Computed values

CsRbK2Au2Sb2 [Pm], (001) biaxial strain, ε = -1.5% by r²SCAN => lowest ω_opt(Γ) (< 0 if imaginary) 34.66 cm^-1
Au2GeS3 [Cmc21] by r²SCAN+rVV10 and r²SCAN => elastic stiffness constant C44 36.2 GPa, elastic stiffness constant C55 12.3 GPa, elastic stiffness constant C66 5.9 GPa